DFT results

With HSE06, we obtain for VW (Fd$\bar{3}$m, no. 227) (biaxially strained by +0.75% in the (111) plane) a wavenumber of the lowest-lying optical phonon at the Brillouin zone centre (negative if imaginary) of 195.7 cm-1.

With HISS, we obtain for ZrNi$_2$Si$_2$ (I4/mmm, no. 139) a wavenumber of the lowest-lying optical phonon at the Brillouin zone centre (negative if imaginary) of 177.7 cm-1.

Calculations on C14H24N2NiO15P4 (C2/c) (at 2 GPa) with rVV10 yield a wavenumber of the lowest-lying optical phonon at the Brillouin zone centre (negative if imaginary) of 52.35 cm-1.

With r2SCAN, we obtain for InB$_3$P$_4$ (Cm, no. 8) a wavenumber of the lowest-lying optical phonon at the Brillouin zone centre (negative if imaginary) of 68.44 cm-1.

Calculations on Hf$_2$SnS$_3$Se$_3$ (R3, no. 146) with r2SCAN+rVV10 yield a wavenumber of the lowest-lying optical phonon at the Brillouin zone centre (negative if imaginary) of 54.72 cm-1.

With SevenNet-l3i5 (machine-learned potential), we obtain for SrMgAgAl2 (Imm2) a wavenumber of the lowest-lying optical phonon at the Brillouin zone centre (negative if imaginary) of 79.54 cm-1.

With r2SCAN, we obtain for Au$_5$Sn (C2, no. 5) a wavenumber of the lowest-lying optical phonon at the Brillouin zone centre (negative if imaginary) of 34.81 cm-1.

Calculations on MgC$_2$ (P4$_2$/mnm, no. 136) with PBEsol yield a wavenumber of the lowest-lying optical phonon at the Brillouin zone centre (negative if imaginary) of -103.4 cm-1, an average ε$_∞$ of 4.262, a directionally averaged long-wavelength refractive index of 2.065 and a birefringence (n$_e$ − n$_o$) of -0.173.

Calculations on Mg$_3$Cd$_3$Se$_5$Te (P3m1, no. 156) with PET-OMAD-S (machine-learned potential) yield a wavenumber of the lowest-lying optical phonon at the Brillouin zone centre (negative if imaginary) of 17.51 cm-1.

With PBEsol, we obtain for SrGaSb (P3m1) a wavenumber of the lowest-lying optical phonon at the Brillouin zone centre (negative if imaginary) of 112.5 cm-1.

With PBEsol, we obtain for ScRh$_2$PtB (P4/mmm, no. 123) a wavenumber of the lowest-lying optical phonon at the Brillouin zone centre (negative if imaginary) of 88.74 cm-1.

Calculations on Rh$_4$Ni$_2$AlIn$_5$ (I4/mmm, no. 139) (with the lattice vectors of Co$_4$Ni$_2$AlIn$_5$) with r2SCAN yield a wavenumber of the lowest-lying optical phonon at the Brillouin zone centre (negative if imaginary) of 96.84 cm-1.

With MACE-MPA-0 (machine-learned potential), we obtain for Mo3N (P6322) a wavenumber of the lowest-lying optical phonon at the Brillouin zone centre (negative if imaginary) of 80.22 cm-1.

Calculations on ZrGe$_3$S$_2$Se$_6$ (Pm, no. 6) with rVV10 yield a wavenumber of the lowest-lying optical phonon at the Brillouin zone centre (negative if imaginary) of 19.21 cm-1.

With PBEsol, we obtain for V$_2$InN (R$\bar{3}$m, no. 166) a wavenumber of the lowest-lying optical phonon at the Brillouin zone centre (negative if imaginary) of 102.5 cm-1, an ab-plane electron-phonon resistivity at 300 K of 29.36 uOhm cm, a phonon-induced electrical resistivity in the c direction at 300 K of 29.53 uOhm cm, an e-ph coupling constant of 0.611 and an electronic mean free path ℓ at 300 K of 2.984 nm.

Calculations on In$_3$NAs$_2$ (P3m1, no. 156) (biaxially strained by +2% in the (10$\bar{1}$0) plane) with PET-MAD-S 1.6 (machine-learned potential) yield a wavenumber of the lowest-lying optical phonon at the Brillouin zone centre (negative if imaginary) of 38.51 cm-1.

With r2SCAN, we obtain for LaFeGa$_5$ (P4/mmm, no. 123) (remark: not the ground state; doubtful) a wavenumber of the lowest-lying optical phonon at the Brillouin zone centre (negative if imaginary) of 30.39 cm-1.

With r2SCAN, we obtain for Ba3Lu4O9 (R3) (+2.25% shear strain between [1-100] and [0001]) a wavenumber of the lowest-lying optical phonon at the Brillouin zone centre (negative if imaginary) of 34.52 cm-1, an average ε$_∞$ of 4.012 and a directionally averaged long-wavelength refractive index of 2.003.

With PBEsol, we obtain for RbC (Immm, no. 71) a wavenumber of the lowest-lying optical phonon at the Brillouin zone centre (negative if imaginary) of 74.58 cm-1.

Calculations on MoAlB$_4$ (P6/mmm, no. 191) with PBEsol yield a wavenumber of the lowest-lying optical phonon at the Brillouin zone centre (negative if imaginary) of 143.5 cm-1.

Calculations on Pt$_2$Se$_3$Te (P3m1, no. 156) with rVV10 yield a wavenumber of the lowest-lying optical phonon at the Brillouin zone centre (negative if imaginary) of 33.49 cm-1.

With r2SCAN, we obtain for NaBiS2 (R-3m) (on the lattice of CuBiS2) a wavenumber of the lowest-lying optical phonon at the Brillouin zone centre (negative if imaginary) of -157.0 cm-1, an average ε$_∞$ of 6.793, a directionally averaged long-wavelength refractive index of 2.606 and a birefringence (n$_e$ − n$_o$) of -1.011.

With PBEsol, we obtain for SrRhP (P6$_3$/mmc, no. 194) a wavenumber of the lowest-lying optical phonon at the Brillouin zone centre (negative if imaginary) of 71.30 cm-1.

Calculations on HfZrV10 (C2/m) (+0.8% biaxial strain in the (001) plane) with r2SCAN yield a wavenumber of the lowest-lying optical phonon at the Brillouin zone centre (negative if imaginary) of -108.8 cm-1.